Calculated properties

With isotropic Eliashberg theory in r2SCAN, we obtain for cubic GaCuBa (P2₁3) an isotropic Eliashberg T_c (r2SCAN, SOC-corrected where applicable) of 0.0 K.

With isotropic Eliashberg theory in r2SCAN, we obtain for rhombohedral Sc₃H₂S₂ (R3̄m) (spin-orbit: if heavy) an isotropic Eliashberg T_c (r2SCAN, SOC-corrected where applicable) of 0.7 K.

With isotropic Eliashberg theory in r2SCAN, we obtain for YZrB4 (P6/mmm) (spin-orbit: if heavy) an isotropic Eliashberg T_c (r2SCAN, SOC-corrected where applicable) of 0.0 K.

With Eliashberg theory (on r2SCAN's linear response, with PBEsol's spin-orbit correction), we obtain for monoclinic Pt₄TiZr₂Hf (Pm) (spin-orbit: if heavy) an isotropic Eliashberg T_c (r2SCAN, SOC-corrected where applicable) of 0.0 K, an anisotropic Eliashberg T_c (r2SCAN, with any spin-orbit correction) of 0.1 K, a r2SCAN electron-phonon coupling constant λ including any spin-orbit correction of 0.37, an α²F-weighted log-average phonon energy from r2SCAN, including any correction for SOC of 12.0 meV, a linear specific heat coefficient γ_el (r2SCAN, incl. any SOC correction) of 14.19 mJ/(mol K²) and a λ × mean-squared phonon energy of 95 meV².